{"compound": "Hg2GeF6", "space_group": "#2", "method": "DFT-r2SCAN", "mass of the electrons' large polaron [mₑ]": 3.386, "Fröhlich coupling α of the electrons": 5.19, "binding of the electrons' large polaron [meV]": 162.8, "Fröhlich coupling α of the holes": 8.00, "mean energy of the longitudinal polar phonons [meV]": 30, "electronic permittivity behind the polarons": 2.84}
{"compound": "Si2ON2", "space_group": "#36", "method": "r2SCAN, with polar phonons by Feynman's polaron", "mass of the electrons' large polaron [mₑ]": 0.570, "mass of the holes' large polaron [mₑ]": 4.962}
{"compound": "Na2CaPbO4", "space_group": "#10", "method": "PBEsol, with polar phonons by Feynman's polaron", "mass of the electrons' large polaron [mₑ]": 0.401}
{"compound": "PbZnF6", "space_group": "#148", "method": "r2SCAN, with polar phonons by Feynman's polaron", "mass of the electrons' large polaron [mₑ]": 1.463}
{"compound": "rock-salt RbBr", "method": "r2SCAN+rVV10, with polar phonons by Feynman's polaron", "mass of the electrons' large polaron [mₑ]": 0.772}
{"compound": "MgB2C2", "space_group": "#58", "method": "r2SCAN, with polar phonons by Feynman's polaron", "mass of the electrons' large polaron [mₑ]": 0.699, "mass of the holes' large polaron [mₑ]": 0.948}
{"compound": "NaZnP", "space_group": "#129", "method": "r2SCAN, with polar phonons by Feynman's polaron", "mass of the electrons' large polaron [mₑ]": 0.305}
{"compound": "HgGa2Se4", "space_group": "#121", "method": "r2SCAN+rVV10, with polar phonons by Feynman's polaron", "mass of the electrons' large polaron [mₑ]": 0.140}
{"compound": "Li2TiO3", "space_group": "#12", "method": "r2SCAN, with polar phonons by Feynman's polaron", "mass of the electrons' large polaron [mₑ]": 3.401}
{"compound": "Na2PbS2", "space_group": "#164", "method": "r2SCAN, with polar phonons by Feynman's polaron", "mass of the electrons' large polaron [mₑ]": 0.538, "mass of the holes' large polaron [mₑ]": 2.441}
{"compound": "ZnGa2Se4", "space_group": "#111", "method": "r2SCAN+rVV10, with polar phonons by Feynman's polaron", "mass of the electrons' large polaron [mₑ]": 0.178}
{"compound": "NaHg2ScO4", "space_group": "#12", "method": "DFT-r2SCAN", "mass of the electrons' large polaron [mₑ]": 0.638, "Fröhlich coupling α of the electrons": 1.43, "binding of the electrons' large polaron [meV]": 85.7, "Fröhlich coupling α of the holes": 2.47, "binding of the holes' large polaron [meV]": 151.9}